Simulation summary

Crystal, Symmetry, Method, Result
Pb3MgS2Se2, "R3m, rhombohedral", PBEsol, volume of the conventional unit cell (hexagonal axes) 599.7 Å³; number of atoms in the cell 24
NiWTi2, "P4/mmm, tetragonal", r2SCAN-L, cell volume 59.35 Å³; number of atoms in the cell 4